DFT results

DFT (r2SCAN) predicts that cubic sodium thallium iridium fluoride NaTl2IrF6 (space group Fm-3m, #225) has an E_hull of 0.0 meV/atom, a cohesion energy of 3.84 eV atom⁻¹, a theoretical density of 7.93 g/cm3 and a heat of formation with spin-orbit effects included of -2.049 eV atom⁻¹.
DFT (r2SCAN) gives antiperovskite CuNi3N an optical reflectivity R at 450 nm of 34 %, an optical reflectivity R at 550 nm of 34 %, an optical reflectivity R at 633 nm of 42 % and an optical reflectivity R at 650 nm of 45 %.
hybrid DFT (HSE06) predicts that a (10-1)-oriented monoclinic barium lanthanum silver sulfide Ba2LaAg5S6 surface (space group C2/m, #12) (Ag termination above AgS, from the bulk band edges) has a surface electron affinity (EA) of 2.96 eV.
DFT (PBEsol) predicts that Mn3Mo (space group Immm) (-2.4% biaxial strain in the (001) plane, other dimensions held) has a magnetic moment per atom of 0.72 μB/atom.
r2SCAN shifted to the HSE06 gap gives monoclinic Gd2CaB10O19 (space group C2, #5) a long-wavelength index of refraction of 1.64, a high-frequency dielectric constant of 2.67, a refractive index n (λ = 589 nm) of 1.64, an optical birefringence (λ → ∞) of 0.046, a Δn(589 nm) of 0.048 and an Abbe's number of 99.
DFT (r2SCAN) gives Ba3CaRhO6 (space group R-3c) an rms thermal displacement of O atoms parallel to c at 298 K of 0.082 angstrom and a u_rms,⊥c(O, 298 K) of 0.089 angstrom.
r2SCAN+rVV10 predicts that monoclinic C26H20N2 (space group C2, #5) has a mean C Bader volume of 10.6 Å^3, a mean H Bader volume of 6.6 Å^3 and a mean N Bader volume of 15.0 Å^3.
DFT (PBEsol) gives rhombohedral MgSrS2O8 (space group R-3, #148) (+1.5% isotropic strain within the (0001) plane) a lowest zone-center optical phonon frequency (negative if imaginary) of 84.21 cm^-1.